At the SevenNet-0 (machine-learned potential) level, Nb₅Mo₄Fe in P4/mmm shows a volume of the conventional unit cell (10 atoms) of 164.6 Å³ and a volume per atom of 16.46 Å³.
At the r2SCAN+rVV10 level, Mn₃NbO₆ in P1 shows a volume of the conventional unit cell (Z = 1) of 109.6 Å³.
At the MEAM (force field) level, Pt3Al in Pm-3m shows a volume of the conventional unit cell of 57.94 Å³, a number of formula units Z of 1 and a volume per atom of 14.48 Å³.
At the r2SCAN+rVV10 level, CrNbWN₃ in P3m1 (remark: not the ground state; doubtful) shows a volume of the conventional unit cell of 58.26 Å³ and a number of atoms in the cell of 6.
At the EAM (force field) level, CoPt₂Cu₂ in R3m shows a volume of the conventional unit cell (hexagonal axes, Z = 3) of 188.7 Å³.
According to LDA+U, Cd₂SnMgO₄ in P4mm has a volume of the conventional unit cell (8 atoms) of 109.3 Å³.
According to PBE, TiPtNi in Imm2 has a volume of the conventional unit cell of 84.24 Å³ and a number of formula units Z of 2.
At the CHGNet 0.3.0 (machine-learned potential) level, IrRh₃Al₁₂ in Imm2 shows a volume of the conventional unit cell of 496.6 Å³ and a number of formula units Z of 2.
At the rev-vdW-DF2 level, Ge₂BiAsTe₅ in P3m1 shows a volume of the conventional unit cell (9 atoms) of 263.3 Å³.
According to PBE, Sc₅BN₆ in P3m1 has a volume of the conventional unit cell (Z = 1) of 159.9 Å³.
According to PBE, YSc₃InN₅ in Imm2 has a volume of the conventional unit cell (20 atoms) of 250.7 Å³ and a volume per atom of 12.54 Å³.
According to MACE-MPA-0 (machine-learned potential), Ta₂NbW₃ in Cmmm has a volume of the conventional unit cell of 410.2 Å³ and a number of formula units Z of 4.
According to r²SCAN, beta-SrCN₂ has a volume of the conventional unit cell (hexagonal axes) of 206.9 Å³ and a number of formula units Z of 3.
At the SG4 level, MgSc₂SnO₆ in P6̄m2 shows a volume of the conventional unit cell of 119.5 Å³ and a number of atoms in the cell of 10.
At the MACE-MPA-0 (machine-learned potential) level, ScAl₃O₆ in Cm shows a volume of the conventional unit cell (Z = 2) of 198.0 Å³.
At the r²SCAN level, Ba₂HfGeO₆ in P4/mmm shows a volume of the conventional unit cell of 132.9 Å³ and a number of atoms in the cell of 10.